Crystal & Space group & Theory & Im ε_inter at ħω = 3 eV & Im ε_inter at ħω = 5 eV \\
\hline
BaIr & P6₃/mmc & r2SCAN & 6.7 & 8.0 \\